Crystal  Space group  Functional  Result
Ta<sub>5</sub>Ti<sub>3</sub>C<sub>4</sub>  P3m1, trigonal  PET-OMat-S (machine-learned potential)  conventional cell volume 162.1 Å³; number of formula units Z 1; volume per atom 13.51 Å³
VNbN<sub>2</sub>  P4/mmm, tetragonal  DFT (PBE)  unit-cell volume (4 atoms) 39.79 Å³; volume per atom 9.948 Å³
Cd<sub>4</sub>Te<sub>2</sub>SeS  R3m, rhombohedral  r2SCAN+rVV10  conventional cell volume (hexagonal axes) 731.8 Å³; number of formula units Z 3
CsHfBr3  P63/mmc  DFT-LDA  volume of the unit cell (Z = 2) 290.2 Å³
PbZn3Te4  P-43m  HSE06 hybrid DFT  unit cell volume (8 atoms) 267.4 Å³
RhPd  P3m1  DFT (PBEsol)  unit cell volume (Z = 2) 56.18 Å³
MnNiP  P-62m  DFT-LDA  unit cell volume 95.58 Å³; number of atoms in the cell 9
Sc<sub>2</sub>CdS<sub>4</sub>  I-4, tetragonal  DFT (PBE)  unit cell volume 385.3 Å³; number of atoms in the cell 14
CsCl-type RuSi  Pm-3m, cubic  DFT (PBE)  unit cell volume (Z = 1) 25.29 Å³; volume per atom 12.65 Å³
Cs3Th2Cl9  P63/mmc  r2SCAN+rVV10  conventional cell volume (28 atoms) 932.7 Å³
NbAsO3  C2/c  r2SCAN+rVV10  unit-cell volume (40 atoms) 561.6 Å³
AlAu<sub>2</sub>Cd  P4/mmm, tetragonal  r2SCAN+SOC  unit cell volume (Z = 1) 69.03 Å³; volume per atom 17.26 Å³
SnCdCa  P-62m, hexagonal  DFT (PBE)  cell volume 243.7 Å³; number of formula units Z 3
SrSbFeMnO<sub>6</sub>  R3, rhombohedral  PET-OMat-S (machine-learned potential)  volume of the unit cell (hexagonal axes) 365.1 Å³; number of atoms in the cell 30
SnBaO<sub>3</sub>  R-3c, rhombohedral  vdW-DF3-opt1  conventional cell volume (hexagonal axes, 30 atoms) 427.1 Å³
Rb<sub>2</sub>TeBr<sub>4</sub>I<sub>2</sub>  I4/m, tetragonal  DFT (PBEsol)  conventional cell volume (Z = 2) 668.2 Å³